zinc-blende GaSb (F-43m)
functional: AMSET without the carriers' screening of phonons (r²SCAN's bands fitted to HSE06's, with spin-orbit coupling)
AMSET-predicted Seebeck coefficient α at 900 K for 10¹⁹ cm⁻³ electron doping: -308 μV K⁻¹
ratio of POP to total scattering rate for electrons in the pristine crystal at T = 900 K: 48 %

Ga4As3P (P-43m)
functional: AMSET without the carriers' screening of phonons (r²SCAN's bands fitted to HSE06's, with spin-orbit coupling)
AMSET-predicted Seebeck coefficient α at 900 K for 10¹⁹ cm⁻³ electron doping: -314 μV K⁻¹
electron POP scattering rate at 900 K (undoped crystal): 28.7 per ps